| compound | space group | method | result |
|---|---|---|---|
| HfTaO4 | P21/c | DFT-LDA | volume of the unit cell (12 atoms) 140.8 Å³ |
| BaCuP | P63/mmc | r²SCAN | volume of the unit cell (Z = 2) 140.0 Å³ |
| Lu2MoWN6 | R3 | PET-OMat-S (machine-learned potential) | volume of the unit cell (hexagonal axes) 367.7 Å³; number of atoms in the cell 30 |
| SrPd4Cu5Zn4 | I4/mcm | r²SCAN | volume of the unit cell (Z = 4) 851.2 Å³ |